Calculated properties

- monoclinic Sr₅IrAu [C2/c, no. 15]: r2SCAN electronic DOS at the Fermi energy 0.53 per eV per atom
- tetragonal Ca₂PdCu₄As₃ [P4̄m2, no. 115]: r2SCAN small-sphere absorption in water over the 400–700 nm range 17 μm²/μm³, small-sphere absorption in water over the 700–1350 nm range 7.3 μm²/μm³